First-principles data

| Formula | Space group | Case | Method | Remark | Result |
|---|---|---|---|---|---|
| Na2TlInF6 | R3 | +1.5% shear strain between [0001] and [11-20] | r²SCAN | - | lowest optical phonon at the zone centre (negative if imaginary) 51.57 cm⁻¹; mean electronic relative permittivity 2.358; long-wavelength refractive index (mean over directions) 1.536 |
| monoclinic Li₄MnPdO₆ | No. 5 | - | HSE | - | calculated least direct gap 3.68 eV |
| orthorhombic Hf₅Rh₆In | No. 71 | - | r²SCAN | - | formation energy -0.9 eV/atom |
| trigonal Cs₂ThCl₆ | No. 164 | - | r2SCAN+rVV10 | - | gap slope with pressure 5.8 meV/GPa; calculated gap slope with log volume -0.10 eV; calculated least direct gap slope with log volume -0.15 eV; hydrostatic bulk modulus 17.5 GPa |
| hexagonal Ni₂Mo₃O₈ | No. 186 | - | r2SCAN+U | - | rms displacement at 298 K (Ni, c) 0.064 Å; rms displacement at 298 K (Ni, perpendicular to c) 0.072 Å; rms displacement at 298 K (Mo, c) 0.060 Å; rms displacement at 298 K (Mo, perpendicular to c) 0.053 Å; rms displacement at 298 K (O, c) 0.073 Å; rms displacement at 298 K (O, perpendicular to c) 0.070 Å |
| CaCuZnSn2 | I-4m2 | - | r²SCAN | - | states at the Fermi level 0.20 per eV per atom |
| tetragonal PoAlGaSe₄ | No. 82 | - | BLYP | doubtful: it includes the strain energy of another functional's geometry | formation energy -0.6 eV/atom |
| orthorhombic Al₄SnO₇ | No. 31 | at 300 kelvin | r²SCAN | - | lattice thermal conductivity within one 100 nm grain (a) 3.4 W/(m K); lattice thermal conductivity within one 100 nm grain (b) 4.9 W/(m K); lattice thermal conductivity within one 100 nm grain (c) 5.2 W/(m K) |